According to r2SCAN, K2Na3AuO4 (C2/m, monoclinic) has a volume of 16.5 Å3/atom.
According to r²SCAN+rVV10, LiScI4 (C2/m, monoclinic) has an energy cost of exfoliation per unit area (ΔE_exf) of 12.2 meV/Å^2, an E_exf per atom of 61 meV atom⁻¹ and an exfoliation energy from a more stable stacking of 12.8 meV/Å^2.